Calculated properties

Within HSE06, trigonal Ag₄AuIn (#156) is found to have a formation energy of 0.01 eV per atom.
Holes in the valence band of tetragonal Cu₂S₄TiZn (#121) was studied in r²SCAN + spin-orbit coupling (remark: The undoped crystal's own electrons and holes change the coefficient by 10 μV/K or more up to 10¹⁸ per cm³ at 600 K and up to 10¹⁹ at 900 K, and the second set's often at heavier doping and lower temperature too. Those values, of which some even have their sign reversed, hang on the gap, and on giving electrons and holes the same relaxation time. r2SCAN usually makes a gap too narrow. HSE06 gives these bands a gap of 1.64 eV), where its Seebeck coefficient at 300 K (doping 1e+18 per cm³) equals 688 μV/K, its Seebeck coefficient at 300 K (doping 1e+19 per cm³) equals 490 μV/K, its Seebeck coefficient at 300 K (doping 1e+20 per cm³) equals 298 μV/K and its Seebeck coefficient at 300 K (doping 1e+21 per cm³) equals 135 μV/K.
Ba on Sr's site in rock-salt SrSe (Fm-3m) (in the growth that favours it most) was studied in r²SCAN+rVV10 with HSE06 band edges, where its formation energy with Fermi level in mid gap equals 0.28 eV.
Within PBEsol, W substituting for Ta in TaNbMo2 (P4/mmm) (1 in 8) is found to have a density of states within about 0.4 eV of the Fermi level of 0.637 states/eV per atom.
h-InMnO₃ (#185) was studied in HSE06, where its electronic permittivity equals 4.90, its refractive index equals 2.21, its birefringence equals 0.106, its reflectance below the gap equals 0.143 and its electronic polarisability equals 7.82 Å³ per formula unit.
Within r2SCAN, Ga24TiSi7C8N24 (Cm) is found to have an electronic permittivity by r2SCAN of 5.79.
Mg30MnVO32 (P4/mmm) was studied in HSE06, where its sizes of the largest moments within atomic spheres (Mn) equals 4.17 μB and its sizes of the largest moments within atomic spheres (V) equals 2.18 μB.
Within r2SCAN, La4Y3Mg (P4/mmm) is found to have a magnetic moment of 0.16 μB per atom.
Within r2SCAN, Cd2Sc2O5 (P-3m1) is found to have a formation energy of -2.58 eV per atom.
Ca on top of ZnS(110) was studied in r2SCAN, where its interface energy equals -5.70 J/m².
monoclinic Ag(C₈H₆ON₄S)(PF₆) (#8) was studied in r²SCAN+rVV10 and r²SCAN, where its strongest Raman line equals 1079 cm-1, its strongest Raman line percent of area equals 11, its strongest Raman line efficiency equals 310 ×10⁻⁹ per cm per sr, its total Raman efficiency equals 3000 ×10⁻⁹ per cm per sr and its mean electronic permittivity equals 3.09.
Pd4Cu2Zn3 (P-3m1) was studied in r2SCAN, where its interband ε2 (3 eV) equals 7.9 and its interband ε2 (5 eV) equals 5.2.